DFT results

Formula; Symmetry; Theory; Remark; Result
As2Ga4O9; Pmc21, No. 26; r2SCAN; -; magnetic moment 0.00 μB per formula unit
rubidium titanium chromium oxide Rb6TiCrO7; Pc, No. 7; PBE+U; another spin order may be lower; net moment 2.00 μB per formula unit
chromium silver oxide Cr7AgO12; Im-3, No. 204; r2SCAN; another spin order may be lower; magnetic moment 19.0 μB per formula unit
Tl2PaNpO6; I4/mmm; r2SCAN; -; net magnetic moment 2.0 μB/formula unit
FeVMoO7; Cc; r2SCAN+U; -; net magnetic moment 0.00 μB per formula unit
tungsten boride W2B; I4/mcm, No. 140; PBE; -; magnetic moment 0.00 μB/formula unit
Ge24MoNaSn6Te32; Cm, No. 8; r2SCAN+rVV10; -; total spin moment 0.00 μB per formula unit
Mn2Al3; P4132; r2SCAN; -; total magnetic moment per formula unit 0.00 μB